First-principles data

formula, symmetry, theory, surface energy [J/m²]
CrPt(11-1) surface, C2/m, r2SCAN meta-GGA, 1.56